First-principles data

When KGaPH (P3m1) is calculated with r²SCAN, the low-frequency dielectric constant is 9.

When SrTeSe₂ (Pmn2₁) is calculated with r²SCAN and r²SCAN+rVV10, the low-frequency dielectric constant is 18.

We ran PBEsol on CsK3H4O4 (P1) and found that its low-frequency dielectric constant is 11.

When Ba₂Sr₂SSe₃ (Pmmm) is calculated with r²SCAN+D3(BJ)-ATM, the low-frequency dielectric constant is 13.

When CeZr₂GeO₈ (I4̄2m) is calculated with r²SCAN, the low-frequency dielectric constant is 31.

When Al₆Ge₅ (R3̄c) is calculated with r²SCAN, the low-frequency dielectric constant is 37.

When Cs₂SiP₂ (Ibam) (lattice fixed to that of Cs₂GeP₂) is calculated with r²SCAN, the low-frequency dielectric constant is 10.

We ran r²SCAN on In₄Sn₃O₁₂ (P1) and found that its low-frequency dielectric constant is 18.

We ran r²SCAN+U and HSE06 on Ba₂CoF₆ (I4/mmm) and found that its low-frequency dielectric constant is 14.

We ran PBEsol on BaCaW2O8 (I-4) and found that its low-frequency dielectric constant is 12.

We ran PBEsol on ScO₂ (C2/m) and found that its low-frequency dielectric constant is 13.

When La₃NiAlS₇ (P6₃) is calculated with r²SCAN and HSE06, the low-frequency dielectric constant is 16.